| Compound | Space group | System | Method | Remark | γ_surf [J/m2] |
|---|---|---|---|---|---|
| HfTiTe4 | Imma | (110) surface, 5.5 Å film | DFT-HSE06 | doubtful: it includes the strain energy of another functional's geometry | 0.32 |
| GaInPd2Ca | P4/nmm | (100) facet, 6.5 Å film | HSEsol | doubtful: it includes the strain energy of another functional's geometry | 1.02 |
| TlHg4Pd3Na | P6/mmm | (10-10) facet | DFT-r2SCAN | - | 0.63 |
| NiCoSi4 | P4/mmm | (112) facet, no spin | DFT-PBEsol | - | 1.80 |
| La2Te5 | Cmcm | (010) surface, ending in 2 Te over La | r2SCAN+rVV10 | - | 0.18 |
| TiCd14Te16 | P-42m | (104) facet | r2SCAN+rVV10 | may be polar | 0.37 |
| AlCoMn2 | F-43m | (210) facet | DFT-r2SCAN | - | 2.27 |
| YPtIn4 | Cmcm | (010) surface | DFT-r2SCAN | - | 0.92 |
| VHf4C3As2 | P-3m1 | (10-12) facet | DFT-PBEsol | - | 1.79 |
| Pd6Te | R-3m | (10-17) facet | DFT-r2SCAN | - | 1.18 |
| K2CsBr3 | Immm | (010) facet, 3.4 Å film | DFT-HSE06 | - | 0.10 |
| Mg23GeN16 | P1 | (010) facet | DFT-r2SCAN | - | 1.27 |
| Zr2ZnIn | Pmmm | (110) surface, 7.4 Å film | vdW-DF2 | doubtful: it includes the strain energy of another functional's geometry | 1.09 |
| BeZnSiTe4 | I-4 | (110) facet | DFT-r2SCAN | - | 0.41 |
| PtNiCo | Cmcm | (130) facet | DFT-r2SCAN | - | 2.15 |
| Hg2V9B16 | R-3m | (0001) facet | DFT-r2SCAN | - | 0.57 |
| Pd5Fe4 | I4/mmm | (100) facet | DFT-r2SCAN | - | 1.85 |
| AlBaGeF | P4/nmm | (114) facet | DFT-r2SCAN | - | 0.70 |
| AlMn3Nb2 | P63/mmc | (11-22) facet | DFT-r2SCAN | - | 2.27 |
| AuAg2Ge5P6 | I-42m | (100) facet | r2SCAN+rVV10 | - | 1.21 |
| BiRbO2 | C2/c | (130) facet | r2SCAN+rVV10 | - | 0.40 |
| wurtzite-stannite HgCu2SiS4 | - | (010) facet, 2 S termination above 2 Cu | DFT-r2SCAN | - | 0.22 |
| D019 Ir3W | - | (10-13) facet | DFT-r2SCAN | - | 3.16 |
| Hf2NiZnN | P4/nmm | (100) surface, 8.5 Å film | r2SCAN+SOC | doubtful: it includes the strain energy of another functional's geometry | 1.77 |